* Hf$_{4}$TiSe$_{5}$Te$_{5}$ (P3m1): r2SCAN+rVV10 volume 27.3 Å^3/atom
* Na$_{2}$Ga$_{2}$GeS$_{6}$ (Fdd2), hole transport: HSE06+SOC Seebeck coefficient (1e+18 cm⁻³ doping, 300 K) 541 μV K⁻¹, Seebeck coefficient (1e+19 cm⁻³ doping, 300 K) 346 μV K⁻¹, Seebeck coefficient (1e+20 cm⁻³ doping, 300 K) 180 μV K⁻¹, Seebeck coefficient (1e+21 cm⁻³ doping, 300 K) 93 μV K⁻¹
* TiCF$_{7}$ (P1): r2SCAN+U+rVV10 magnetic moment per atom 0.00 μB/atom
* thulium orthoferrite (TmFeO$_{3}$) (Pnma): r2SCAN+U (remark: without LO-TO splitting) highest Γ-point phonon frequency 655 cm-1
* Ta$_{3}$C$_{2}$ (R$\bar{3}$m): PBEsol+SOC electrical resistivity at 300 K 14.0 μΩ-cm
* La$_{2}$MgPb (Fm$\bar{3}$m): OFR2 (remark: doubtful: it includes the strain energy of another functional's geometry) E$_{form}$ -0.42 eV per atom
* Sc$_{2}$CoZn$_{16}$ (R3m): r2SCAN shortest Zn–Zn bond length 2.48 Å, Co–Zn nearest-neighbor distance 2.54 Å, Sc–Co nearest-neighbor distance 2.91 Å, Sc–Zn nearest-neighbor distance 2.99 Å
* CuAuTe4 (P2/c): r2SCAN+rVV10 compression modulus 40 GPa